First-principles data

Within r2SCAN meta-GGA, O15 Sr4 Tc5 [P4/m, tetragonal] is found to have a D_calc of 5.97 g/cm3, an E_compound − E_competing phases of 27 meV/atom, a cohesive energy per atom of 5.65 eV/atom and a DOS(E_F) of 0.45 per eV per atom.

Se1 Te5 Zn6 [R3, rhombohedral] was studied in r2SCAN meta-GGA, where its softest optical mode frequency at q = 0 (negative if unstable) equals 44.24 1/cm, its mean clamped-ion dielectric constant equals 7.485 and its static refractive index n(0) averaged over directions equals 2.736.

Ge1 La2 Ni1 [Pnma, orthorhombic] was studied in r2SCAN meta-GGA, where its worst-axis resistivity scaling figure of merit ρ_0 × λ equals 52.3 ×10⁻¹⁶ Ω m².

Li16Mn7VTe8O48 [R3] was studied in r2SCAN+U, where its cell volume per atom equals 9.4 Å³/atom.